When ordered In0.2Al0.8N in Imm2, No. 44 is calculated with DFT (r2SCAN) (remark: without LO-TO splitting), the highest Γ-point phonon frequency is 789 1/cm.
We ran DFT-PBEsol on Ge8K4Rb11SrZn8 in Cm, No. 8 (remark: doubtful) and found that its maximum atom-resolved spin moment is 0.015 μ_B.